{"compound": "LaFeGe2", "space_group": "P21/m", "method": "PBEsol+DMFT", "electronic heat capacity coefficient γ [mJ/(mol K²)]": 6.004}
{"compound": "CuInF6", "space_group": "R-3", "method": "r2SCAN meta-GGA", "isochoric heat capacity (50 K) [J/(mol K)]": 29.6, "isochoric heat capacity (100 K) [J/(mol K)]": 78.4, "isochoric heat capacity (200 K) [J/(mol K)]": 138.4, "isochoric heat capacity (298 K) [J/(mol K)]": 165.6, "isochoric heat capacity (600 K) [J/(mol K)]": 189.6, "isochoric heat capacity (1000 K) [J/(mol K)]": 196.0}
{"compound": "FK3O4Se", "space_group": "I4/mcm", "method": "r2SCAN meta-GGA", "isochoric heat capacity (50 K) [J/(mol K)]": 65.7, "isochoric heat capacity (100 K) [J/(mol K)]": 121.5, "isochoric heat capacity (200 K) [J/(mol K)]": 165.6, "isochoric heat capacity (298 K) [J/(mol K)]": 185.4, "isochoric heat capacity (600 K) [J/(mol K)]": 210.6, "isochoric heat capacity (1000 K) [J/(mol K)]": 218.7}
{"compound": "CaMg5Sb4", "space_group": "P-3m1", "method": "r2SCAN meta-GGA", "lowest optical phonon at the zone centre (negative if imaginary) [cm⁻¹]": 44.41, "mean linear thermal expansion coefficient at 300 K [10⁻⁶/K]": 16.68, "mean Grüneisen parameter at 300 K": 1.564, "heat capacity at constant pressure at 300 K [J/(mol K)]": 241.6, "entropy at 298.15 K [J/(mol K)]": 367.4}
{"compound": "Co2NbTa3W2", "space_group": "Pmm2", "system": "cell parameters taken from Ta3NbW2Ru2", "method": "PBEsol+DMFT", "electronic heat capacity coefficient γ [mJ/(mol K²)]": 26.968}
{"compound": "L10 PtV", "method": "PBEsol+DMFT", "electronic heat capacity coefficient γ [mJ/(mol K²)]": 4.630}
{"compound": "Ti2Mn4Al3", "space_group": "P-3m1", "method": "PBEsol+DMFT", "electronic heat capacity coefficient γ [mJ/(mol K²)]": 83.025}
{"compound": "NRh2Ta4", "space_group": "Fd-3m", "method": "r2SCAN meta-GGA", "energy above hull [meV/atom]": 17, "cohesive energy [eV/atom]": 7.51, "states at Fermi level [per eV per atom]": 0.62, "unenhanced Sommerfeld coefficient [mJ/(mol K²)]": 10.22, "density [g/cm³]": 15.1, "formation energy with spin-orbit coupling [eV/atom]": -0.735}
{"compound": "Ga2S3", "space_group": "Cm", "observed": "Ga2S3 (Cc): heat capacity = 25 cal/(mol K) (298 K)", "method": "r²SCAN+rVV10", "isochoric heat capacity (50 K) [J/(mol K)]": 28.5, "isochoric heat capacity (100 K) [J/(mol K)]": 60.0, "isochoric heat capacity (200 K) [J/(mol K)]": 96.5, "isochoric heat capacity (298 K) [J/(mol K)]": 110.0, "isochoric heat capacity (600 K) [J/(mol K)]": 121.0, "isochoric heat capacity (1000 K) [J/(mol K)]": 123.5}
{"compound": "AuCoInSb", "space_group": "Pmn21", "method": "PBEsol+DMFT", "electronic heat capacity coefficient γ [mJ/(mol K²)]": 8.300}
{"compound": "Al2Tb3", "space_group": "P42/mnm", "observed": "Al2Tb3 (phase not stated): density = 6.833 g/cm³ (X-ray density)", "method": "r2SCAN meta-GGA", "energy above hull [meV/atom]": 18, "states at Fermi level [per eV per atom]": 0.71, "unenhanced Sommerfeld coefficient [mJ/(mol K²)]": 8.40, "density [g/cm³]": 6.77, "net moment without 4f moments [μB per formula unit]": 0.00}
{"compound": "O3V2", "space_group": "C2/m", "system": "(100) facet, 9.9 Å thin film", "method": "PBEsol+DMFT", "electronic heat capacity coefficient γ [mJ/(mol K²)]": 8.775}
{"compound": "Al3Pd3Y2Zr", "space_group": "Amm2", "method": "r2SCAN meta-GGA", "energy above hull [meV/atom]": 26, "cohesive energy [eV/atom]": 4.96, "states at Fermi level [per eV per atom]": 0.63, "unenhanced Sommerfeld coefficient [mJ/(mol K²)]": 13.32, "density [g/cm³]": 6.45}
{"compound": "InV2W", "space_group": "P4/mmm", "method": "PBEsol+DMFT", "electronic heat capacity coefficient γ [mJ/(mol K²)]": 12.664}
{"compound": "NbPt4Se10", "space_group": "C2/m", "method": "PBEsol+DMFT", "electronic heat capacity coefficient γ [mJ/(mol K²)]": 12.71}
{"compound": "Cr2MoN4V", "space_group": "P-6m2", "system": "ordered P-6m2 structure with 18% unlike-atom pairs", "method": "PBEsol+DMFT", "electronic heat capacity coefficient γ [mJ/(mol K²)]": 15.520}
{"compound": "Cs2ZrO3", "space_group": "Cmcm", "method": "r2SCAN meta-GGA", "isochoric heat capacity (50 K) [J/(mol K)]": 52.2, "isochoric heat capacity (100 K) [J/(mol K)]": 82.2, "isochoric heat capacity (200 K) [J/(mol K)]": 112.8, "isochoric heat capacity (298 K) [J/(mol K)]": 128.4, "isochoric heat capacity (600 K) [J/(mol K)]": 143.4, "isochoric heat capacity (1000 K) [J/(mol K)]": 147.0}
{"compound": "BaSr2S3", "space_group": "P-3m1", "method": "r²SCAN+rVV10", "isochoric heat capacity (50 K) [J/(mol K)]": 47.4, "isochoric heat capacity (100 K) [J/(mol K)]": 100.8, "isochoric heat capacity (200 K) [J/(mol K)]": 133.8, "isochoric heat capacity (298 K) [J/(mol K)]": 142.2, "isochoric heat capacity (600 K) [J/(mol K)]": 147.6, "isochoric heat capacity (1000 K) [J/(mol K)]": 148.8}
{"compound": "Ni2Ga with In on 1 of 8 Ga sites", "method": "r2SCAN meta-GGA", "volume change on forming from the elements [%]": -14.5, "heat of formation [eV/atom]": -0.259, "energy above competing phases [eV/atom]": 0.055}
{"compound": "AsP", "space_group": "R-3m", "method": "r²SCAN+rVV10", "energy above hull [meV/atom]": 47, "cohesive energy [eV/atom]": 3.26, "states at Fermi level [per eV per atom]": 0.11, "unenhanced Sommerfeld coefficient [mJ/(mol K²)]": 0.52, "density [g/cm³]": 4.31}
{"compound": "MoTaTi", "space_group": "C2/m", "method": "r²SCAN+DMFT at 600 K with a fixed double counting", "magnetic ions' share of the states at the poorer edge of the gap by DMFT, taken as 0 if there is no gap or a wide band sets it [%]": 0.00, "electronic heat capacity coefficient by DMFT [mJ/(mol K²)]": 6.66}
{"compound": "non-crystalline aluminum silicon scandium oxynitride (Al0.6Si0.25Sc0.15O0.65N0.65)", "method": "r²SCAN+rVV10", "remark": "a learned potential made the glass", "vibrational entropy at 300 K [k_B per atom]": 1.54, "zero-point energy [meV/atom]": 93.9}
{"compound": "HKPo", "space_group": "Pm", "method": "r²SCAN+rVV10", "energy above hull [meV/atom]": 21, "cohesive energy [eV/atom]": 2.47, "states at Fermi level [per eV per atom]": 0.37, "unenhanced Sommerfeld coefficient [mJ/(mol K²)]": 2.64, "density [g/cm³]": 4.58, "formation energy with spin-orbit coupling [eV/atom]": -0.547}
{"compound": "Be3Fe", "space_group": "P4/mmm", "method": "PBEsol+DMFT", "remark": "not the ground state", "electronic heat capacity coefficient γ [mJ/(mol K²)]": 21.260}
{"compound": "OZr2", "space_group": "Pnnm", "method": "r2SCAN meta-GGA", "energy above hull [meV/atom]": 24, "cohesive energy [eV/atom]": 6.70, "states at Fermi level [per eV per atom]": 0.39, "unenhanced Sommerfeld coefficient [mJ/(mol K²)]": 2.73, "density [g/cm³]": 6.92}
{"compound": "LiSr", "space_group": "P4/mmm", "method": "PET-OMAD-S (machine-learned potential)", "mean linear thermal expansion coefficient at 300 K [10⁻⁶/K]": 29.02, "mean Grüneisen parameter at 300 K": 0.970, "heat capacity at constant pressure at 300 K [J/(mol K)]": 49.10, "entropy at 298.15 K [J/(mol K)]": 83.02}
{"compound": "Pt2VZn", "space_group": "I4/mmm", "method": "r2SCAN meta-GGA", "energy above hull [meV/atom]": 53, "cohesive energy [eV/atom]": 4.98, "states at Fermi level [per eV per atom]": 0.61, "unenhanced Sommerfeld coefficient [mJ/(mol K²)]": 5.76, "density [g/cm³]": 14.58, "formation energy with spin-orbit coupling [eV/atom]": -0.588}
{"compound": "Ag2Au3Zn8", "space_group": "C2/m", "method": "r2SCAN meta-GGA", "energy above hull [meV/atom]": 80, "cohesive energy [eV/atom]": 2.22, "states at Fermi level [per eV per atom]": 0.23, "unenhanced Sommerfeld coefficient [mJ/(mol K²)]": 7.0, "density [g/cm³]": 10.6, "formation energy with spin-orbit coupling [eV/atom]": -0.085}
{"compound": "Nb6WPt", "space_group": "I4/mmm", "method": "r2SCAN meta-GGA", "energy above hull [meV/atom]": 92, "cohesive energy [eV/atom]": 6.70, "states at Fermi level [per eV per atom]": 0.73, "unenhanced Sommerfeld coefficient [mJ/(mol K²)]": 13.68, "density [g/cm³]": 11.21, "formation energy with spin-orbit coupling [eV/atom]": -0.167}
{"compound": "AsPV", "space_group": "C2/m", "method": "r2SCAN meta-GGA", "energy above hull [meV/atom]": 75, "cohesive energy [eV/atom]": 4.18, "states at Fermi level [per eV per atom]": 0.13, "unenhanced Sommerfeld coefficient [mJ/(mol K²)]": 0.90, "density [g/cm³]": 5.90}
{"compound": "ordered Sc1.5In0.5N", "space_group": "P63/mmc", "method": "r2SCAN meta-GGA", "vibrational entropy (50 K) [J/(mol K)]": 4.2, "vibrational entropy (100 K) [J/(mol K)]": 15.6, "vibrational entropy (200 K) [J/(mol K)]": 42.0, "vibrational entropy (298 K) [J/(mol K)]": 64.5, "vibrational entropy (600 K) [J/(mol K)]": 111.3, "vibrational entropy (1000 K) [J/(mol K)]": 148.5}
{"compound": "PdPt2AgO6", "space_group": "Cmmm", "system": "+2.4% biaxial strain in the (001) plane, other dimensions held", "method": "PBEsol+DMFT", "electronic heat capacity coefficient γ [mJ/(mol K²)]": 14.46}